Crystal & Space group & Case & Method & Exfoliation energy in HSE06 without a dispersion term [meV/Å²] \\
\hline
Sn$_2$O$_3$ & R-3 & scheme: MBD-FI, parts: layers & HSE06 without dispersion (on r²SCAN+rVV10's structures) & -1.3 \\